AuSb<sub>2</sub> co-doped with Pt (2 of 8 Au sites) and Ga (3 of 16 Sb sites); r2SCAN; relative formation volume ΔV<sub>f</sub>/V<sub>elements</sub> -6.40 %; enthalpy of formation from the elements -0.183 eV/atom; energy above the convex hull of competing phases 0.035 eV/atom
MoAl [P4/nmm]; PET-OMAD-S (machine-learned potential); lowest ω<sub>opt</sub>(Γ) (< 0 if imaginary) 187.7 cm-1; direction-averaged CLTE at 300 K 7.642 10⁻⁶/K; mode-averaged Grüneisen parameter at T = 300 K 1.577; Cp (300 K) 45.12 J/(mol K); 298.15 K entropy 49.44 J/(mol K)
V2Zn5Fe [C222]; PBEsol+DMFT; Sommerfeld coefficient 30.216 mJ/(mol K²)
GaScBa [P4/nmm, tetragonal]; r2SCAN; energy above hull (E<sub>hull</sub>) 14 meV atom⁻¹; cohesive energy E<sub>c</sub> 3.42 eV per atom; density of states at the Fermi level 0.16 per eV per atom; bare linear specific-heat coefficient γ<sub>b</sub> 1.11 mJ/(mol K²); density ρ 4.52 g/cc
TcSi [P2<sub>1</sub>3, cubic]; r²SCAN+DMFT at 600 K with a fixed double counting; DMFT magnetic-ion character of the band-edge states (lesser of the two edge values, 0 if there is no gap or a broad band defines it) 0.00 %; electronic heat capacity coefficient by DMFT 3.48 mJ/(mol K²)
IrRh<sub>6</sub>Ti [Fm-3m, cubic]; r2SCAN; energy above hull (E<sub>hull</sub>) 0.0 meV atom⁻¹; cohesive energy E<sub>c</sub> 5.93 eV per atom; density of states at the Fermi level 0.73 per eV per atom; bare linear specific-heat coefficient γ<sub>b</sub> 13.76 mJ/(mol K²); density ρ 12.84 g/cc; ΔH<sub>f</sub> (incl. SOC) -0.377 eV per atom
NiNdSi<sub>3</sub> [Cmmm, orthorhombic]; r²SCAN, harmonic, at constant volume; harmonic heat capacity C<sub>V</sub> at 298 K (r2SCAN) 110.5 J/(mol K)
Ru<sub>3</sub>Y<sub>4</sub>Li [P4/mmm, tetragonal]; r2SCAN; energy above hull (E<sub>hull</sub>) 0.0 meV atom⁻¹; cohesive energy E<sub>c</sub> 4.91 eV per atom; density of states at the Fermi level 0.40 per eV per atom; bare linear specific-heat coefficient γ<sub>b</sub> 7.52 mJ/(mol K²); density ρ 6.81 g/cc
Ru<sub>2</sub>YGeSi [I4mm, tetragonal]; PBEsol+DMFT; Sommerfeld coefficient 5.925 mJ/(mol K²)
Lu<sub>5</sub>Ge<sub>3</sub>O [I4/mcm, tetragonal]; r2SCAN; energy above hull (E<sub>hull</sub>) 33 meV atom⁻¹; cohesive energy E<sub>c</sub> 5.43 eV per atom; density of states at the Fermi level 0.42 per eV per atom; bare linear specific-heat coefficient γ<sub>b</sub> 9.00 mJ/(mol K²); density ρ 9.77 g/cc
SnInPd<sub>5</sub> [P4/mmm, tetragonal]; r2SCAN; energy above hull (E<sub>hull</sub>) 43 meV atom⁻¹; cohesive energy E<sub>c</sub> 4.22 eV per atom; density of states at the Fermi level 0.26 per eV per atom; bare linear specific-heat coefficient γ<sub>b</sub> 4.27 mJ/(mol K²); density ρ 10.5 g/cc; ΔH<sub>f</sub> (incl. SOC) -0.481 eV per atom
PtNi2 [C2/m], (010) surface, 3.7 Å film; PBEsol+DMFT; Sommerfeld coefficient 81.72 mJ/(mol K²)